Simulation summary

Rh6PbGeAs3 (P-6m2)
functional: r²SCAN
E_form: -0.47 eV/atom

TaSeS₂ (P2₁/m, #11)
functional: vdW-DF3-opt2
E_form: -0.84 eV/atom